With r2SCAN with hybrid band edges, we obtain for the a-Si0.6La0.4O1.8/monolayer MoTe2 heterojunction (remark: a learned potential made the glass; this method failed its lab check) a conduction band offset of Si0.6La0.4O1.8 with respect to MoTe2 of 2.613 eV and a valence band offset of MoTe2 with respect to Si0.6La0.4O1.8 of 3.368 eV.